Q: What does PBEsol+DMFT give for MgMnNi₂C in P4/mmm (remark: not the ground state)?
A: The Sommerfeld constant is 43.885 mJ/(mol K²).

Task: estimate the PBEsol+DMFT result for MgTi₂N in C2/m.
Answer: Sommerfeld constant 9.892 mJ/(mol K²)